Computed values

DFT (r2SCAN) gives YMg14Ni in Amm2 a hull distance of 74 meV/atom, a cohesive energy of the solid of 2.03 eV/atom, a density of states at the Fermi level of 0.43 per eV per atom, an unenhanced Sommerfeld coefficient γ of 16.2 mJ/(mol K²) and a density ρ of 2.28 g/cc.